Calculated properties

[r²SCAN] YbOBr (ytterbium oxybromide) (No. 129): density ρ = 7.29 g/cm³, formation energy with respect to competing phases = 9 meV per atom, cohesive energy = 4.89 eV/atom [experiment: density 7.504 g/cm³]